{"formula": "C13H11Br2NO3S2", "sg": "P-1", "xc": "DFT (r2SCAN)", "band gap E_g neglecting spin-orbit coupling (r2SCAN) [eV]": 1.87}
{"formula": "Ca2AlO3Br", "sg": "P4/nmm", "xc": "DFT (r2SCAN)", "band gap E_g neglecting spin-orbit coupling (r2SCAN) [eV]": 4.60}
{"formula": "NaClO2·3H2O", "sg": "P-1", "xc": "DFT (r2SCAN)", "band gap E_g neglecting spin-orbit coupling (r2SCAN) [eV]": 3.53}
{"formula": "chlorine monofluoride (ClF)", "sg": "P21/c", "xc": "DFT (r2SCAN)", "band gap E_g neglecting spin-orbit coupling (r2SCAN) [eV]": 2.42}
{"formula": "C15H17N3O3", "sg": "P-1", "xc": "DFT (r2SCAN)", "band gap E_g neglecting spin-orbit coupling (r2SCAN) [eV]": 3.84}
{"formula": "Ag3Sc3ZrTe8", "sg": "R-3m", "xc": "DFT (r2SCAN)", "band gap E_g neglecting spin-orbit coupling (r2SCAN) [eV]": 0.25}
{"formula": "Ba2Ca3Bi4", "sg": "P21/c", "xc": "DFT (r2SCAN)", "band gap E_g neglecting spin-orbit coupling (r2SCAN) [eV]": 0.45}
{"formula": "RbAg2Br3", "sg": "Cmcm", "xc": "DFT (r2SCAN)", "band gap E_g neglecting spin-orbit coupling (r2SCAN) [eV]": 2.46}